Simulation summary

With r2SCAN, we obtain for Zr4O5N2 (space group I4cm) a maximum thickness-shear electromechanical coupling coefficient k² of 0.2 %, a maximum clamped-film piezoelectric constant e31,f of 0.26 C/m² and a highest figure of merit for piezoelectric energy harvesting of 0.28 GPa.

Calculations on Ag2 In1 S4 Sc1 (space group #82) with r2SCAN yield a maximum thickness-shear electromechanical coupling coefficient k² of 5.7 %, a maximum clamped-film piezoelectric constant e31,f of 0.34 C/m² and a highest figure of merit for piezoelectric energy harvesting of 1.4 GPa.

Calculations on In2 Mg1 O6 Ti1 (space group #146) with r2SCAN yield a maximum thickness-shear electromechanical coupling coefficient k² of 7.7 %, a maximum clamped-film piezoelectric constant e31,f of 1.07 C/m² and a highest figure of merit for piezoelectric energy harvesting of 7.3 GPa.

With r2SCAN, we obtain for H4 Mg1 Ni1 Yb1 (space group #198) a maximum thickness-shear electromechanical coupling coefficient k² of 0.1 %, a maximum clamped-film piezoelectric constant e31,f of 0.11 C/m² and a highest figure of merit for piezoelectric energy harvesting of 0.03 GPa.

With r2SCAN, we obtain for K1 P2 S6 Sm1 (space group #4) a maximum thickness-shear electromechanical coupling coefficient k² of 1.1 %, a maximum clamped-film piezoelectric constant e31,f of 0.19 C/m² and a highest figure of merit for piezoelectric energy harvesting of 0.51 GPa.

With r2SCAN, we obtain for ThPtSn (space group F-43m) a maximum thickness-shear electromechanical coupling coefficient k² of 3.0 %, a maximum clamped-film piezoelectric constant e31,f of 0.71 C/m² and a highest figure of merit for piezoelectric energy harvesting of 2.3 GPa.

Calculations on In1 Lu1 O3 (space group #185) with r2SCAN yield a maximum thickness-shear electromechanical coupling coefficient k² of 0.0 %, a maximum clamped-film piezoelectric constant e31,f of 0.04 C/m² and a highest figure of merit for piezoelectric energy harvesting of 0.01 GPa.

Calculations on Ga1 Mg2 N4 P1 (space group #31) with r2SCAN yield a maximum thickness-shear electromechanical coupling coefficient k² of 7.7 %, a maximum clamped-film piezoelectric constant e31,f of 1.15 C/m² and a highest figure of merit for piezoelectric energy harvesting of 15.4 GPa.

Calculations on Nb2 O15 P4 (space group #4) with r2SCAN yield a maximum thickness-shear electromechanical coupling coefficient k² of 0.1 %, a maximum clamped-film piezoelectric constant e31,f of 0.07 C/m² and a highest figure of merit for piezoelectric energy harvesting of 0.09 GPa.

With r2SCAN+rVV10 and r2SCAN, we obtain for Ba1 Ga1 Sb1 (space group #156) a maximum thickness-shear electromechanical coupling coefficient k² of 3.7 %, a maximum clamped-film piezoelectric constant e31,f of 0.76 C/m² and a highest figure of merit for piezoelectric energy harvesting of 2.1 GPa.

Calculations on MgTiRhAl (space group F-43m) with r2SCAN yield a maximum thickness-shear electromechanical coupling coefficient k² of 0.2 %, a maximum clamped-film piezoelectric constant e31,f of 0.28 C/m² and a highest figure of merit for piezoelectric energy harvesting of 0.22 GPa.

With r2SCAN+rVV10 and r2SCAN, we obtain for Ga2 Mg1 Se2 Te2 (space group #5) a maximum thickness-shear electromechanical coupling coefficient k² of 0.6 %, a maximum clamped-film piezoelectric constant e31,f of 0.19 C/m² and a highest figure of merit for piezoelectric energy harvesting of 0.42 GPa.